Computed values

Compound & Symmetry & Theory & Specific heat at constant volume at 298 K [kJ/(kg K)] \\
\hline
orthorhombic sodium manganese oxide (Na$_4$Mn$_2$O$_5$) & Fddd & r²SCAN+U & 0.788 \\